Calculated properties

Calculations on zirconium titanate (Pmc21, no. 26) with PET-OMat-S+D3(BJ) (machine-learned potential) yield a volume of the conventional unit cell of 153.6 Å³ and a number of atoms in the cell of 12.
With PBEsol, we obtain for strontium gallium tantalum oxide (SrGaTaO5) (C2/c, no. 15) a volume of the conventional unit cell (Z = 4) of 436.2 Å³.